## InBi2S4Cl (C2/m)
optB88-vdW results
remark: doubtful
orientationally averaged effective hole mass (harmonic average): 0.604 m0

## triclinic disilver dimolybdate
r²SCAN results
remark: doubtful
orientationally averaged effective hole mass (harmonic average): 1.958 m0

## ZnTl2SiTe4 (I-42m)
r²SCAN results
orientationally averaged effective hole mass (harmonic average): 0.575 m0

## ZnBe2MgSe2S2 (P2)
r²SCAN results
orientationally averaged effective hole mass (harmonic average): 0.508 m0
maximum phonon frequency at Γ (simulation cell): 533.3 1/cm
mixing enthalpy with respect to P-42m MgBe2ZnSe4 and P-42m MgBe2ZnS4: 10.52 meV per atom

## InAgI4 (I-4)
PBEsol+D3 results
orientationally averaged effective hole mass (harmonic average): 0.544 m0

## BaCu2TiS4 (I222), at 4.5 GPa
GGA-PBEsol results
remark: doubtful: the gap is so narrow that the bands may be inverted
orientationally averaged effective hole mass (harmonic average): 0.201 m0

## MgZn2S2Te (P3m1)
DFT-LDA results
orientationally averaged effective hole mass (harmonic average): 0.250 m0

## SnHgAg2SSe3 (Cm)
LMBJ results
orientationally averaged effective hole mass (harmonic average): 0.260 m0